{"formula": "GdNbSiN4", "sg": "Pnma", "xc": "r²SCAN", "volume [Å³/atom]": 12.9}
{"formula": "Ir5Al", "sg": "Cmmm", "xc": "r²SCAN", "volume [Å³/atom]": 14.1}
{"formula": "Sc8CP3Te4", "sg": "R-3m", "xc": "r²SCAN", "volume [Å³/atom]": 21.1}
{"formula": "Hf₃V₃C₂N₄", "sg": "P3m1", "xc": "N12", "volume [Å³/atom]": 10.0}